Formula, Space group, System, Method, Result
Cr2RhWO8, Cmmm, -, r2SCAN+U, field gradient Vzz (Cr) 3.29 ×10²¹ V/m²; field gradient's asymmetry (Cr) 0.60; quadrupole coupling size (Cr) 11.9 MHz; highest NQR line (Cr) 6.30 MHz; field gradient Vzz (Rh) 7.93 ×10²¹ V/m²; field gradient's asymmetry (Rh) 0.80
WReS2Te2, "Cm, no. 8", P = 2 GPa, BEEF-vdW, density of states within about 0.4 eV of the Fermi level 0.223 states/eV per atom
Y4NiGa3, "Pmm2, no. 25", -, DFT (r2SCAN), site moments (Ni) 0.11 μB
Sb4SiTe7, P-3m1, holes, HSE06 + spin-orbit coupling, Seebeck coefficient at 600 K (doping 1e+18 per cm³) 119 μV/K; Seebeck coefficient at 600 K (doping 1e+19 per cm³) 236 μV/K; Seebeck coefficient at 600 K (doping 1e+20 per cm³) 167 μV/K